First-principles data

[r2SCAN] Ni2ZnAl2 (P4/mbm): energy above the hull (EAH) = 105 meV atom⁻¹, cohesive energy (E_coh) = 4.04 eV per atom, D(E_F) = 0.22 per eV per atom, γ_band = 2.55 mJ/(mol K²), crystal density = 6.18 g/cm^3
[r2SCAN] cubic BaPtZn3 (Pm-3m, #221): energy above the hull (EAH) = 9 meV atom⁻¹, cohesive energy (E_coh) = 2.94 eV per atom, D(E_F) = 0.39 per eV per atom, γ_band = 4.65 mJ/(mol K²), crystal density = 7.52 g/cm^3, ΔH_f (incl. SOC) = -0.505 eV per atom
[r2SCAN] orthorhombic Pd5Ag3 (Fmmm, #69): energy above the hull (EAH) = 10 meV atom⁻¹, cohesive energy (E_coh) = 3.69 eV per atom, D(E_F) = 0.63 per eV per atom, γ_band = 11.84 mJ/(mol K²), crystal density = 11.3 g/cm^3
[r2SCAN] tetragonal Pd2PtZn3 (P4/mmm, #123): energy above the hull (EAH) = 6 meV atom⁻¹, cohesive energy (E_coh) = 3.66 eV per atom, D(E_F) = 0.19 per eV per atom, γ_band = 2.64 mJ/(mol K²), crystal density = 11.94 g/cm^3, ΔH_f (incl. SOC) = -0.596 eV per atom